Computed values

Compound & Space group & Functional & Result \\
\hline
Al$_8$Fe$_4$Tb & I4/mmm & r2SCAN meta-GGA & zz component of the Fe electric-field-gradient tensor in its principal axis system -2.26 ×10²¹ V/m²; asymmetry parameter of the electric field gradient at Fe 0.24 \\
CdCl$_6$LaTl & P-31c & r2SCAN+rVV10 & zz component of the Tl electric-field-gradient tensor in its principal axis system 0.75 ×10²¹ V/m²; asymmetry parameter of the electric field gradient at Tl 0.00; zz component of the La electric-field-gradient tensor in its principal axis system 3.18 ×10²¹ V/m²; asymmetry parameter of the electric field gradient at La 0.00; magnitude of C$_Q$(La) 15.9 MHz; highest pure quadrupole resonance frequency of lanthanum 3.40 MHz \\
Ba$_4$In$_2$Zn & I4/mmm & r2SCAN meta-GGA & zz component of the Ba electric-field-gradient tensor in its principal axis system -6.67 ×10²¹ V/m²; asymmetry parameter of the electric field gradient at Ba 0.97; magnitude of C$_Q$(Ba) 38.1 MHz; highest pure quadrupole resonance frequency of barium 21.8 MHz; zz component of the Zn electric-field-gradient tensor in its principal axis system -1.95 ×10²¹ V/m²; asymmetry parameter of the electric field gradient at Zn 0.00 \\
FrRbAt2O6 & Pm & r2SCAN meta-GGA & zz component of the Fr electric-field-gradient tensor in its principal axis system 5.58 ×10²¹ V/m²; asymmetry parameter of the electric field gradient at Fr 0.03; zz component of the Rb electric-field-gradient tensor in its principal axis system -1.04 ×10²¹ V/m²; asymmetry parameter of the electric field gradient at Rb 0.95; magnitude of C$_Q$(Rb) 3.35 MHz; highest pure quadrupole resonance frequency of rubidium 1.91 MHz \\
orthorhombic CsLiNp2Se4 & No. 63 & r2SCAN+rVV10 & zz component of the Cs electric-field-gradient tensor in its principal axis system -3.54 ×10²¹ V/m²; asymmetry parameter of the electric field gradient at Cs 0.29; magnitude of C$_Q$(Cs) 0.293 MHz; highest pure quadrupole resonance frequency of cesium 0.062 MHz; zz component of the Li electric-field-gradient tensor in its principal axis system -0.064 ×10²¹ V/m²; asymmetry parameter of the electric field gradient at Li 0.20 \\
AlSe$_2$Te$_3$Y$_6$ & C2/m & r2SCAN+rVV10 & zz component of the Al electric-field-gradient tensor in its principal axis system 1.16 ×10²¹ V/m²; asymmetry parameter of the electric field gradient at Al 0.35; magnitude of C$_Q$(Al) 4.13 MHz; highest pure quadrupole resonance frequency of aluminum 1.21 MHz; zz component of the Se electric-field-gradient tensor in its principal axis system 0.46 ×10²¹ V/m²; asymmetry parameter of the electric field gradient at Se 0.78 \\
CaLaS2 & P4/mmm & r2SCAN meta-GGA & zz component of the Ca electric-field-gradient tensor in its principal axis system 0.18 ×10²¹ V/m²; asymmetry parameter of the electric field gradient at Ca 0.00; magnitude of C$_Q$(Ca) 0.177 MHz; highest pure quadrupole resonance frequency of calcium 0.038 MHz; zz component of the La electric-field-gradient tensor in its principal axis system 1.30 ×10²¹ V/m²; asymmetry parameter of the electric field gradient at La 0.00 \\
O$_{12}$P$_4$SnZn & C2/c & r2SCAN meta-GGA & zz component of the Zn electric-field-gradient tensor in its principal axis system 7.14 ×10²¹ V/m²; asymmetry parameter of the electric field gradient at Zn 0.30; magnitude of C$_Q$(Zn) 21.0 MHz; highest pure quadrupole resonance frequency of zinc 6.21 MHz; zz component of the Sn electric-field-gradient tensor in its principal axis system 4.44 ×10²¹ V/m²; asymmetry parameter of the electric field gradient at Sn 0.96 \\
BaAg2In3 & Cmcm & r2SCAN meta-GGA & zz component of the Ba electric-field-gradient tensor in its principal axis system 5.33 ×10²¹ V/m²; asymmetry parameter of the electric field gradient at Ba 0.92; magnitude of C$_Q$(Ba) 30.4 MHz; highest pure quadrupole resonance frequency of barium 17.2 MHz; zz component of the Ag electric-field-gradient tensor in its principal axis system 3.40 ×10²¹ V/m²; asymmetry parameter of the electric field gradient at Ag 0.65 \\
VMoB3 & Cmcm & r2SCAN meta-GGA & zz component of the V electric-field-gradient tensor in its principal axis system -1.59 ×10²¹ V/m²; asymmetry parameter of the electric field gradient at V 0.04; magnitude of C$_Q$(V) 2.00 MHz; highest pure quadrupole resonance frequency of vanadium 0.429 MHz; zz component of the Mo electric-field-gradient tensor in its principal axis system 4.87 ×10²¹ V/m²; asymmetry parameter of the electric field gradient at Mo 0.24 \\
RbSc5S8 & C2/m & r2SCAN meta-GGA & zz component of the Rb electric-field-gradient tensor in its principal axis system 4.61 ×10²¹ V/m²; asymmetry parameter of the electric field gradient at Rb 0.76; magnitude of C$_Q$(Rb) 14.9 MHz; highest pure quadrupole resonance frequency of rubidium 8.12 MHz \\
CrInNa$_2$S$_4$ & P2/m & r2SCAN meta-GGA & zz component of the In electric-field-gradient tensor in its principal axis system 2.09 ×10²¹ V/m²; asymmetry parameter of the electric field gradient at In 0.50; magnitude of C$_Q$(In) 38.9 MHz; highest pure quadrupole resonance frequency of indium 6.36 MHz; zz component of the Cr electric-field-gradient tensor in its principal axis system 0.69 ×10²¹ V/m²; asymmetry parameter of the electric field gradient at Cr 0.47 \\
O$_7$Si$_2$SrZr & C2 & r2SCAN meta-GGA & zz component of the Sr electric-field-gradient tensor in its principal axis system 12.6 ×10²¹ V/m²; asymmetry parameter of the electric field gradient at Sr 0.60; magnitude of C$_Q$(Sr) 92.6 MHz; highest pure quadrupole resonance frequency of strontium 15.0 MHz; zz component of the Zr electric-field-gradient tensor in its principal axis system -6.40 ×10²¹ V/m²; asymmetry parameter of the electric field gradient at Zr 0.43 \\
Ce$_2$HfN$_6$Sr$_3$ & C2/m & r2SCAN meta-GGA & zz component of the Ce electric-field-gradient tensor in its principal axis system 19.3 ×10²¹ V/m²; asymmetry parameter of the electric field gradient at Ce 0.01; zz component of the Hf electric-field-gradient tensor in its principal axis system 7.43 ×10²¹ V/m²; asymmetry parameter of the electric field gradient at Hf 0.05; magnitude of C$_Q$(Hf) 605 MHz; highest pure quadrupole resonance frequency of hafnium 130 MHz \\
YZrRh & P-62m & r2SCAN meta-GGA & zz component of the Y electric-field-gradient tensor in its principal axis system 3.21 ×10²¹ V/m²; asymmetry parameter of the electric field gradient at Y 0.37; zz component of the Zr electric-field-gradient tensor in its principal axis system 2.01 ×10²¹ V/m²; asymmetry parameter of the electric field gradient at Zr 0.57; magnitude of C$_Q$(Zr) 8.54 MHz; highest pure quadrupole resonance frequency of zirconium 2.43 MHz \\
BaLa4Ti4O15 & P3c1 & r2SCAN meta-GGA & zz component of the Ba electric-field-gradient tensor in its principal axis system 6.87 ×10²¹ V/m²; asymmetry parameter of the electric field gradient at Ba 0.00; magnitude of C$_Q$(Ba) 39.2 MHz; highest pure quadrupole resonance frequency of barium 19.6 MHz \\
C14H12N2O3S & P-1 & r2SCAN+rVV10 & zz component of the S electric-field-gradient tensor in its principal axis system 7.79 ×10²¹ V/m²; asymmetry parameter of the electric field gradient at S 0.03; magnitude of C$_Q$(S) 13.1 MHz; highest pure quadrupole resonance frequency of sulfur 6.54 MHz \\
La5FeZn2 & Pbam & r2SCAN meta-GGA & zz component of the Fe electric-field-gradient tensor in its principal axis system 4.22 ×10²¹ V/m²; asymmetry parameter of the electric field gradient at Fe 0.42; zz component of the Zn electric-field-gradient tensor in its principal axis system -2.31 ×10²¹ V/m²; asymmetry parameter of the electric field gradient at Zn 0.69; magnitude of C$_Q$(Zn) 6.80 MHz; highest pure quadrupole resonance frequency of zinc 1.89 MHz \\
Hf2GeN & P63/mmc & r2SCAN meta-GGA & zz component of the Hf electric-field-gradient tensor in its principal axis system 2.10 ×10²¹ V/m²; asymmetry parameter of the electric field gradient at Hf 0.00; magnitude of C$_Q$(Hf) 171 MHz; highest pure quadrupole resonance frequency of hafnium 36.6 MHz; zz component of the Ge electric-field-gradient tensor in its principal axis system -15.7 ×10²¹ V/m²; asymmetry parameter of the electric field gradient at Ge 0.00 \\
O$_8$P$_2$PuSr & C2/m & r2SCAN+U & zz component of the Sr electric-field-gradient tensor in its principal axis system -9.48 ×10²¹ V/m²; asymmetry parameter of the electric field gradient at Sr 0.27; magnitude of C$_Q$(Sr) 69.9 MHz; highest pure quadrupole resonance frequency of strontium 11.6 MHz; zz component of the P electric-field-gradient tensor in its principal axis system -3.14 ×10²¹ V/m²; asymmetry parameter of the electric field gradient at P 0.35 \\
Li$_3$O$_{19}$Ta$_7$ & P6$_3$/m & r2SCAN meta-GGA & zz component of the Li electric-field-gradient tensor in its principal axis system -0.52 ×10²¹ V/m²; asymmetry parameter of the electric field gradient at Li 0.36; magnitude of C$_Q$(Li) 0.506 MHz; highest pure quadrupole resonance frequency of lithium 0.259 MHz \\
As$_4$Pd$_3$SnSr$_2$ & P-4m2 & r2SCAN meta-GGA & zz component of the Sr electric-field-gradient tensor in its principal axis system 0.82 ×10²¹ V/m²; asymmetry parameter of the electric field gradient at Sr 0.91; magnitude of C$_Q$(Sr) 6.06 MHz; highest pure quadrupole resonance frequency of strontium 0.939 MHz; zz component of the Sn electric-field-gradient tensor in its principal axis system -11.8 ×10²¹ V/m²; asymmetry parameter of the electric field gradient at Sn 0.00 \\
Ge$_2$NiPdSr & I-4m2 & r2SCAN meta-GGA & zz component of the Ge electric-field-gradient tensor in its principal axis system 8.01 ×10²¹ V/m²; asymmetry parameter of the electric field gradient at Ge 0.19; magnitude of C$_Q$(Ge) 38.0 MHz; highest pure quadrupole resonance frequency of germanium 6.31 MHz \\
AgCa$_2$Ge$_2$ & P4/mbm & r2SCAN meta-GGA & zz component of the Ge electric-field-gradient tensor in its principal axis system -13.2 ×10²¹ V/m²; asymmetry parameter of the electric field gradient at Ge 0.13; magnitude of C$_Q$(Ge) 62.6 MHz; highest pure quadrupole resonance frequency of germanium 10.4 MHz \\
S$_6$TiZr & Pm & r2SCAN+rVV10 & zz component of the Zr electric-field-gradient tensor in its principal axis system 0.81 ×10²¹ V/m²; asymmetry parameter of the electric field gradient at Zr 0.47; magnitude of C$_Q$(Zr) 3.45 MHz; highest pure quadrupole resonance frequency of zirconium 0.994 MHz; zz component of the Ti electric-field-gradient tensor in its principal axis system 0.80 ×10²¹ V/m²; asymmetry parameter of the electric field gradient at Ti 0.71 \\
TlHgFeF6 & P-31c & r2SCAN+U & zz component of the Tl electric-field-gradient tensor in its principal axis system -1.47 ×10²¹ V/m²; asymmetry parameter of the electric field gradient at Tl 0.01; zz component of the Fe electric-field-gradient tensor in its principal axis system 0.96 ×10²¹ V/m²; asymmetry parameter of the electric field gradient at Fe 0.00; zz component of the F electric-field-gradient tensor in its principal axis system -6.42 ×10²¹ V/m²; asymmetry parameter of the electric field gradient at F 0.77 \\
Ag$_2$O$_6$TeZr & Fm-3m & r2SCAN meta-GGA & zz component of the Ag electric-field-gradient tensor in its principal axis system 0.00 ×10²¹ V/m²; zz component of the Zr electric-field-gradient tensor in its principal axis system 0.00 ×10²¹ V/m²; zz component of the Te electric-field-gradient tensor in its principal axis system 0.00 ×10²¹ V/m²; zz component of the O electric-field-gradient tensor in its principal axis system 10.3 ×10²¹ V/m²; asymmetry parameter of the electric field gradient at O 0.00; magnitude of C$_Q$(O) 6.38 MHz \\
HfSe & P6$_3$/mmc & r2SCAN meta-GGA & zz component of the Hf electric-field-gradient tensor in its principal axis system 2.91 ×10²¹ V/m²; asymmetry parameter of the electric field gradient at Hf 0.00; magnitude of C$_Q$(Hf) 237 MHz; highest pure quadrupole resonance frequency of hafnium 50.8 MHz; zz component of the Se electric-field-gradient tensor in its principal axis system 9.89 ×10²¹ V/m²; asymmetry parameter of the electric field gradient at Se 0.00 \\
N$_2$TaY & P6$_3$/mmc & r2SCAN meta-GGA & zz component of the Y electric-field-gradient tensor in its principal axis system -4.72 ×10²¹ V/m²; asymmetry parameter of the electric field gradient at Y 0.00; zz component of the Ta electric-field-gradient tensor in its principal axis system 1.43 ×10²¹ V/m²; asymmetry parameter of the electric field gradient at Ta 0.00; magnitude of C$_Q$(Ta) 109 MHz; highest pure quadrupole resonance frequency of tantalum 23.5 MHz \\
As$_2$Ca$_4$Sb & I-42d & r2SCAN+rVV10 & zz component of the Ca electric-field-gradient tensor in its principal axis system -1.01 ×10²¹ V/m²; asymmetry parameter of the electric field gradient at Ca 0.82; magnitude of C$_Q$(Ca) 0.996 MHz; highest pure quadrupole resonance frequency of calcium 0.198 MHz; zz component of the Sb electric-field-gradient tensor in its principal axis system 6.37 ×10²¹ V/m²; asymmetry parameter of the electric field gradient at Sb 0.00 \\
HN$_2$Ra$_2$ & C2/c & r2SCAN meta-GGA & zz component of the H electric-field-gradient tensor in its principal axis system -0.01 ×10²¹ V/m² \\
C8H16CuF6N4O4 & C2/c & r2SCAN+rVV10 & zz component of the Cu electric-field-gradient tensor in its principal axis system -6.39 ×10²¹ V/m²; asymmetry parameter of the electric field gradient at Cu 0.17; magnitude of C$_Q$(Cu) 34.0 MHz; highest pure quadrupole resonance frequency of copper 17.1 MHz \\